crystal & symmetry & functional & result \\
\hline
VW2MnB4 & Pmm2 & r2SCAN & magnetisation μ$_{0M}$ 0.41 T; spin polarisation at the Fermi level 8 % \\
NH$_4$Eu(SO$_4$)$_2$ & P2$_1$/c, no. 14 & r2SCAN+rVV10 & magnetisation μ$_{0M}$ 0.43 T \\